1. AgNi₄Se₈ (silver nickel selenide) [F4̄3m, cubic]: DFT-r2SCAN real part ε_1 of the complex permittivity for 633 nm light -1.6, absorptive part ε_2 of the complex permittivity for 633 nm light 14